ZrV2O6 (Cm), start: HSE06 by G0W0 from HSE06 → G₀W₀(HSE06) fundamental gap 2.07 eV, spin-conserving E_g^dir (G0W0/HSE06) 2.15 eV, energy separation between spin-up and spin-down conduction band minima from one-shot GW on HSE06 0.61 eV, valence band edge spin splitting (HSE06+G0W0) 2.55 eV